Calculated properties

tolbachite (cupric chloride); vdW-DF3-opt2; calculated smallest direct gap 0.49 eV
C16H19NO3 (P-1); HSE06; calculated smallest direct gap 4.86 eV; calculated energy gap including spin-orbit interaction 4.81 eV
silver metaborate (C2/m, monoclinic); HSE06; calculated smallest direct gap 3.28 eV; calculated energy gap including spin-orbit interaction 3.21 eV
Ba3Bi3Ge2H3O3 (C2/m, monoclinic); HSE06; calculated smallest direct gap 0.27 eV
PaSe6Tl2U2 (C2/m, monoclinic); HSE06; calculated smallest direct gap 1.16 eV
magnesium indium telluride (I-42m, tetragonal); HSE06; calculated smallest direct gap 1.52 eV; calculated energy gap including spin-orbit interaction 1.23 eV; calculated lowest direct bandgap including spin-orbit interaction 1.23 eV
Ca3Na3O8Re (R-3m, rhombohedral); HSE06; calculated smallest direct gap 2.79 eV; calculated energy gap including spin-orbit interaction 2.62 eV; calculated lowest direct bandgap including spin-orbit interaction 2.62 eV
Co3La4O12Ru (P-1, triclinic); HSE06; calculated smallest direct gap 1.77 eV
MnC6H2O4N2·2H2O (P-1, triclinic); HSE06; calculated smallest direct gap 2.32 eV
InRh5S8 (F-43m); HSE06; calculated smallest direct gap 0.85 eV
NpPu2Te6Tl3 (C2/m, monoclinic); r2SCAN+rVV10; calculated smallest direct gap 0.56 eV; calculated energy gap including spin-orbit interaction 0.48 eV
As4Cs2Mg3Si (C222, orthorhombic); HSE06; calculated smallest direct gap 1.95 eV; calculated energy gap including spin-orbit interaction 1.79 eV
magnesium tetraphosphide (P2_1/c, monoclinic); HSE06; calculated smallest direct gap 1.33 eV; calculated energy gap including spin-orbit interaction 1.20 eV
Ca21Bi8Br18 (Fm-3m); HSEsol; calculated smallest direct gap 2.16 eV; crystallographic density D_x 4.07 g cm⁻³; energy relative to competing phases 28 meV per atom